monoclinic Rb2InPuCl6 [P2_1/c, #14] was studied in r2SCAN+rVV10, where its site moments (Pu) equals 4.70 μB.
tetragonal MnAu4Zn3 [P4/mmm, #123] was studied in r²SCAN, where its site moments (Mn) equals 4.19 μB.
Cs2NaEuCl6 [Fm-3m] was studied in r2SCAN+rVV10, where its site moments (Eu) equals 6.11 μB and its site moments (Cl) equals -0.03 μB.
Within r²SCAN, orthorhombic Co3B (tricobalt boride) [Cmcm, #63] is found to have a site moments (B) of -0.08 μB.
tetragonal RhPt2Cu [P4/mmm, #123] was studied in r²SCAN, where its site moments (Rh) equals 1.11 μB, its site moments (Pt) equals 0.35 μB and its site moments (Cu) equals 0.08 μB.
rhombohedral Na4RhPu3S8 [R-3m, #166] was studied in r²SCAN, where its site moments (Rh) equals 0.23 μB and its site moments (Pu) equals 4.66 μB.
Within r2SCAN+rVV10, C24H24MnN2O8 [P-1] is found to have a site moments (Mn) of 4.24 μB.
cubic TiCoRhSi [F-43m, #216] was studied in r²SCAN, where its site moments (Ti) equals 0.09 μB, its site moments (Co) equals 1.59 μB, its site moments (Rh) equals 0.33 μB and its site moments (Si) equals 0.04 μB.
Within r2SCAN+U, tetragonal Fr3MoF8 [I-42m, #121] is found to have a site moments (Mo) of 0.61 μB.
Within r²SCAN, cubic ScNbZn4 [F-43m, #216] is found to have a site moments (Sc) of 0.42 μB and a site moments (Nb) of 1.43 μB.